Calculated properties

* Zr3IrGa3 intermetallic [Cmcm, No. 63]: r²SCAN CIE 1976 lightness 76, a* 0.00, yellowness (b*) 7, C*ab 7
* Nb3Au intermetallic [Pm-3n, No. 223], point defect Ca_{Au}, 1 out of 8: BEEF-vdW (remark: doubtful: it includes the strain energy of another functional's geometry) substitution energy 3.16 eV
* Cs2InTiBr6 (cesium indium titanium bromide) [C2/m, No. 12]: r2SCAN+U+rVV10 cell volume per atom 37.7 Å³ per atom
* PrPt [Pnma]: r2SCANh heat of formation -1.27 eV per atom [observed: PrPt (Cmcm): formation enthalpy = -206.9 kJ/mol (298 K, high temperature calorimetry)]
* Fr1 S5 Si1 Ta1 [P-1, No. 2]: r2SCAN+rVV10 CBM effective mass 0.56 m_e
* BaMg2Au2 [I4/mmm]: r²SCAN Eliashberg coupling constant λ 0.28, percentage of the electron-phonon coupling constant λ from the three lowest branches 40 %, critical temperature for superconductivity 0.00 K, anisotropic superconducting transition temperature 0.00 K, electronic heat capacity coefficient renormalised by electron-phonon coupling 6.2 mJ/(K² mol of formula units), D(EF) including both spins 0.41 per eV per atom
* Lu8Si5C [I-4]: PET-OMat-S (machine-learned potential) lowest q = 0 optical phonon frequency ν_opt (minus sign if imaginary) -28.94 1/cm
* CsK2GaBr4 [Cmcm]: r2SCAN+rVV10 heat of formation -1.56 eV per atom
* SrNiZnGa intermetallic [R3m, No. 160]: r²SCAN electron occupation of the 4p subshell per gallium atom 3.2, mean energy of the filled gallium 4p states measured from the Fermi level -2.70 eV
* Au1 Bi1 C2 Sc4 [P-6m2, No. 187]: r²SCAN relative change in magnetic moment per unit volumetric strain, (dM/M)/(dV/V) 1.59, inverse volume compressibility 102 GPa
* W4IrRhAl6 intermetallic [P-3m1, No. 164]: GGA-PBEsol cell volume per atom 14.3 Å³ per atom
* CuBrCl4 [C2/c]: r2SCAN+rVV10 exfoliation energy (E_exf) 8.6 meV/Å², E_exfoliation 30 meV/atom, exfoliation energy relative to a lower-energy bulk stacking 13.4 meV/Å², ionization potential of the 2D sheet 7.38 eV, monolayer EA 6.92 eV
* K2NaCl3 (potassium sodium chloride) [P-3m1, No. 164], (10-11) facet: r²SCAN surface energy per unit area 0.26 J m-2
* Ti6Pt5Cu intermetallic [C2/m, No. 12]: r²SCAN electron occupation of the 3d subshell per titanium atom 2.9, mean energy of the filled titanium 3d states measured from the Fermi level -2.07 eV, electron occupation of the 5d subshell per platinum atom 8.9, mean energy of the filled platinum 5d states measured from the Fermi level -4.22 eV, electron occupation of the 3d subshell per copper atom 9.7, mean energy of the filled copper 3d states measured from the Fermi level -3.30 eV
* holmium thiophosphate [I41/acd, No. 142], at T = 300 K: r²SCAN median mean free path of heat-carrying phonons 52 nm, median speed of heat-carrying phonons 2.4 km s⁻¹, median heat-carrier lifetime 20 ps
* Ca2PdAu [P4/mmm]: r²SCAN Fermi-level density of states 0.42 per eV per atom